DFT results

r²SCAN predicts that CuSnTeO6 in C2/c has a magnetic moment of 0.0 μB per atom.
HSE predicts that the (111) surface plane of Ga2Ti6C in Fm-3m (4.7 Å slab) has a magnetic moment of 0.9 μB per atom.
r²SCAN gives CaBaSiO4 in P3m1 a magnetic moment of 0.0 μB per atom.
GGA-PBEsol predicts that ZnAgGd2 in P4/mmm has a magnetic moment of 3.7 μB per atom.